Calculated properties

r2SCAN+rVV10 gives monoclinic Sr2Pd (C2/m, no. 12) a mean Sr Bader volume of 31.8 Å^3 and a mean Pd Bader volume of 43.4 Å^3.
PBEsol predicts that a monoclinic RuAsSe(001) slab (P21/c, no. 14) (8.5 Å thick layer) (remark: doubtful: a missing or small moment may come from starting with too little spin, or none) has an E_vac − E_F of 4.88 eV.
r2SCAN gives rhombohedral Sc2InS (R-3m, no. 166) an a-axis plasma energy of 4.1 eV and a plasma frequency ω_p along c of 3.1 eV.
r2SCAN predicts that cubic FeCo (Fd-3m, no. 227) (temperature: 300 K) has a median mean free path (MFP) of heat-conducting phonons of 47 nm, a median heat-carrier speed of 2.9 km s⁻¹ and a median lifetime of heat-carrying phonons of 16 ps.
rVV10 gives trigonal TiVTaS6 (P3m1, no. 156) a lowest zone-center optical phonon frequency (negative if imaginary) of -48.74 1/cm.
PBEsol predicts that rhombohedral In5P2As2Sb (R3m, no. 160) has a c44 of 22.78 GPa, a Poisson's ratio (Hill) of 0.303, a Vickers hardness (empirical model) of 3.820 GPa, a polycrystalline longitudinal elastic wave velocity v_l of 4.094 km s⁻¹, a transverse elastic wave velocity in the polycrystal of 2.178 km s⁻¹ and a θ_D^el of 237.9 K.
r2SCAN predicts that hexagonal Sc10Ge3Te3 (P-62m, no. 189) has a maximum magnetic moment on an individual atom of 0.38 μB, a magnetization of 0.11 T, an abs((N_↑ − N_↓)/(N_↑ + N_↓)) at E_F of 11 % and an E(lowest non-FM order) − E(FM) of 7 meV per magnetic atom.
HSE06 with spin-orbit coupling where it matters, over all directions predicts that delafossite AgScO2 (R-3m, no. 166) has a m_e* of 0.63 m0.
HSE06 gives an orthorhombic BaCdS2(001) slab (Pnma, no. 62) (outermost layer S, subsurface Cd, from the bulk band edges) a surface IP of 6.44 eV.
HSE06 predicts that ZrIrCuSn (F-43m) has a computed VBM–CBM gap of 0.70 eV.
MACE-MPA-0 (machine-learned potential) gives tetragonal Fe2RhAu5Al4 (I4/mmm, no. 139) a B_0 of 141 GPa.
r2SCAN predicts that hexagonal NiCuSi (P63/mmc, no. 194) has a CIELAB lightness L* of 77, a color coordinate a* of -4, a yellowness (b*) of 2 and a metric chroma C*_ab of 5.
r2SCAN+rVV10 with HSE06 band edges predicts that the 2D heterostructure Sb2Te3/SnSe2 (remark: unreliable, as it has next to no gap) has a conduction band offset of Sb2Te3 with respect to SnSe2 of 0.429 eV.
r2SCAN+rVV10 gives monoclinic C6H10N8O8Zn3 (P21/c, no. 14) a ratio of bulk modulus to shear modulus of 2.14, a longitudinal wave velocity of 4.32 km s⁻¹, a speed of sound (transverse waves) of 2.32 km s⁻¹, an average sound velocity of 2.59 km s⁻¹, a Debye temperature of 357 K and a glass limit of κ_lat of 1.1 W/m·K.
r2SCAN gives Mg2SnGeP4 (I-4) a vibrational free energy at 50 K of 45 meV per atom, a vibrational free energy at 100 K of 42 meV per atom, a vibrational free energy at 200 K of 29 meV per atom, a vibrational free energy at 298 K of 6 meV per atom, a vibrational free energy at 600 K of -105 meV per atom and a vibrational free energy at 1000 K of -310 meV per atom.
r2SCAN+rVV10 gives Cd2ZnTe2Se (Cmc21) a hull distance of 30 meV per atom, a cohesion energy of 2.60 eV/atom, a density of 5.74 g/cm³ and a formation energy per atom including spin-orbit coupling of -0.585 eV/atom.
r2SCAN gives YbPd2Sn (Fm-3m) a magnetization M of 0.10 μB per atom.
r2SCAN predicts that orthorhombic CaGe2O5 has a gravimetric heat capacity (T = 300 K) of 0.548 J g⁻¹ K⁻¹.
r2SCAN predicts that hexagonal Fe2GaTe (P-62m, no. 189) has a magnetization M of 0.00 μB per atom.
Stillinger-Weber (force field) gives trigonal Cd2Hg4STe5 (P3m1, no. 156) (ε_[1-100] = +1.5%, uniaxial) a lowest zone-center optical phonon frequency (negative if imaginary) of 20.52 1/cm.
r2SCAN predicts that hexagonal TiMo3N4 (P63mc, no. 186) has a modulus of rigidity (G) of 161 GPa and a Young modulus of 413 GPa.
r2SCAN predicts that tetragonal Ca4As2S (I-42d, no. 122) has a highest thickness-shear piezoelectric coupling K² of 3.6 %, a maximum e_31,f of 0.68 C m⁻² and a maximum piezoelectric energy-harvesting figure of merit (FOM) of 2.4 GPa.
PBEsol gives tetragonal TiFePt2 (I4/mmm, no. 139) a current-weighted average electron MFP ⟨ℓ⟩ at 300 K of 11 nm and a current spin polarization (majority spin positive) of 19 %.
r2SCAN predicts that tetragonal MgRh4Sn3 (I4/mmm, no. 139) has a mean Mg Bader volume of 5.3 Å^3, a mean Rh Bader volume of 19.0 Å^3 and a mean Sn Bader volume of 16.3 Å^3.